| Formula | Space group | Theory | Remark | Configurational energy (Imm2 ordering taken as zero) [meV atom⁻¹] |
|---|---|---|---|---|
| orthorhombic CsRbCd2SbAs | Amm2, orthorhombic | HISS | doubtful: it includes the strain energy of another functional's geometry | -3.323 |